formula & space group & functional & formation energy [eV per atom] \\
\hline
tantalum oxide (Ta₁₁O₂) & P1, no. 1 & r2SCAN & -0.61 \\
mercury beryllium selenide (Hg₃BeSe₄) & I4̄2m, no. 121 & r2SCAN+rVV10 & -0.39 \\
zirconium vanadium carbide (ZrV₂C) & Cmcm, no. 63 & PBEsol & -0.37 \\
Hg2Zn2SSe3 & R3m & PET-OMAD-S (machine-learned potential) & -0.41 \\